With r²SCAN+rVV10, we obtain for strontium thorium telluride (Sr3ThTe7) [Imm2, #44] a volume of 35.3 Å³ per atom.